{"formula": "chalcopyrite CuBS2", "xc": "PET-OMat-S (machine-learned potential)", "κl,avg (300 K) [W/mK]": 8.548, "phonon thermal conductivity perpendicular to the c-axis at 300 K [W/mK]": 8.123, "κph ∥ c at 300 K [W/mK]": 9.398, "direction-averaged lattice contribution to the thermal conductivity at 300 K with every element isotopically pure [W/mK]": 8.671}